Computed values

We ran optB88-vdW on TaSi₅C₂Ge₄ in Pm and found that its conventional cell volume (Z = 1) is 203.6 Å³ and its volume per atom is 16.97 Å³.
When Bi₂O₃ (bismuth oxide) in P1 is calculated with r2SCAN, the conventional cell volume (Z = 4) is 347.2 Å³ and the volume per atom is 17.36 Å³.
When the Rh-Ag-Au-Zn compound Rh₂AgAu₃Zn₆ in I4mm is calculated with r2SCAN+SOC, the conventional cell volume (Z = 2) is 354.5 Å³ and the volume per atom is 14.77 Å³.
When rock-salt CsH in Fm-3m is calculated with PBE, the conventional cell volume (Z = 4) is 266.2 Å³ and the volume per atom is 33.28 Å³.
When RuB (ruthenium boride) in P6̄m2 is calculated with HSE06, the conventional cell volume (Z = 1) is 19.72 Å³.
When NaMn₂As₂ (sodium manganese arsenide) in I4/mmm is calculated with r2SCAN, the conventional cell volume (Z = 2) is 199.0 Å³.
We ran r2SCAN+D3(BJ) on C₁₀H₂Cl₂O₂S₂ in C2/c and found that its conventional cell volume is 2004 Å³ and its number of formula units Z is 8.
We ran r2SCAN+U+rVV10 on K₂MnTiBr₆ (potassium manganese titanium bromide) in Pmc2₁ and found that its conventional cell volume (Z = 2) is 597.4 Å³.
When HfSeTe in C2 is calculated with r2SCAN+D3(BJ), the conventional cell volume (12 atoms) is 348.3 Å³ and the volume per atom is 29.02 Å³.
We ran HSE06 on chalcopyrite AgAlS₂ and found that its conventional cell volume (16 atoms) is 341.6 Å³.
We ran r2SCAN on Co₄Zn₅Ge₃ (cobalt zinc germanide) in P4mm and found that its conventional cell volume is 164.0 Å³, its number of atoms in the cell is 12 and its volume per atom is 13.67 Å³.
When the Mn-Co-Ga compound Mn₃Co₄Ga in I4/mmm is calculated with PBEsol, the conventional cell volume (16 atoms) is 178.0 Å³.
We ran PET-MAD-S 1.6 (machine-learned potential) on In₄As₃N in P4̄3m and found that its conventional cell volume is 196.6 Å³, its number of atoms in the cell is 8 and its volume per atom is 24.58 Å³.
We ran rigid-ion Morse (force field) on SnSi₂O₆ in C2 and found that its conventional cell volume is 266.8 Å³ and its number of atoms in the cell is 18.
We ran SCAN on Ta in Im3̄m and found that its conventional cell volume is 35.04 Å³, its number of atoms in the cell is 2 and its volume per atom is 17.52 Å³.
We ran vdW-DF3-opt2 on CaF (calcium fluoride) in P4/nmm and found that its conventional cell volume is 85.00 Å³, its number of atoms in the cell is 4 and its volume per atom is 21.25 Å³.
We ran r2SCAN on the Ag-Cu-Al compound AgCuAl₂ in P2/m and found that its conventional cell volume is 59.58 Å³, its number of atoms in the cell is 4 and its volume per atom is 14.89 Å³.
When YCu3P2 in P-3m1 is calculated with PET-MAD-S 1.6 (machine-learned potential), the conventional cell volume is 89.03 Å³ and the number of formula units Z is 1.
We ran PET-OMat-S (machine-learned potential) on HfWO₄ (hafnium tungsten oxide) in P4/mmm and found that its conventional cell volume (6 atoms) is 65.02 Å³ and its volume per atom is 10.84 Å³.
We ran SCAN on MgIrRhAl in F-43m and found that its conventional cell volume is 215.9 Å³, its number of formula units Z is 4 and its volume per atom is 13.50 Å³.
When Zr₂Se₃ (zirconium selenide) in Immm is calculated with r2SCAN+D4, the conventional cell volume (10 atoms) is 228.9 Å³.
When TlI-type TlBr is calculated with r2SCAN, the conventional cell volume is 273.7 Å³ and the number of formula units Z is 4.
When YGa₄AlN₆ (yttrium gallium aluminum nitride) in Cm is calculated with SevenNet-l3i5 (machine-learned potential), the conventional cell volume is 299.7 Å³ and the number of formula units Z is 2.
We ran r2SCAN on Sc₃FeIn₃Ge₂ (scandium iron indium germanide) in P6̄2m and found that its conventional cell volume (9 atoms) is 176.8 Å³.
When bcc Ni is calculated with LDA, the conventional cell volume (2 atoms) is 20.19 Å³.
We ran r2SCAN on the Pt-Ag-Au compound Pt₄AgAu in P3m1 and found that its conventional cell volume (24 atoms) is 381.4 Å³.
When BaIrP (barium iridium phosphide) in P2₁3 is calculated with PBE, the conventional cell volume is 278.2 Å³ and the number of formula units Z is 4.
When the Nb-W-Co compound NbWCo₂ in Pbcm is calculated with r2SCAN, the conventional cell volume (80 atoms) is 1128 Å³.
When MnFeGe₄ (manganese iron germanide) in P4/nbm is calculated with r2SCAN, the conventional cell volume is 178.4 Å³ and the number of atoms in the cell is 12.
When FrLi₃S₂ (francium lithium sulfide) in P3̄m1 is calculated with PBEsol, the conventional cell volume is 191.9 Å³, the number of atoms in the cell is 6 and the volume per atom is 31.98 Å³.
When SrTl2O2 in R-3m is calculated with vdW-DF-C09, the conventional cell volume (hexagonal axes, 15 atoms) is 307.0 Å³ and the volume per atom is 20.47 Å³.
When Li₂MgSiS₄ in Pnma is calculated with r2SCAN, the conventional cell volume (Z = 4) is 635.8 Å³.